| Crystal | Space group | System | Method | Result |
|---|---|---|---|---|
| MoSe$_{4}$Sn | I-4 | - | PBEsol | C11 21.32 GPa; C12 10.19 GPa; C13 12.92 GPa; C33 29.24 GPa; C44 -3.05 GPa |
| BCd$_{2}$LaRu$_{2}$ | P4/mmm | +1.5% (001) biaxial strain | optB88-vdW | density of electronic states g(E) within roughly 0.2 eV on either side of the Fermi level 0.675 states/eV per atom; strain energy E$_{s}$ 5.272 meV/atom; ⟨σ$_{∥}$⟩ (tension positive) 3.066 GPa |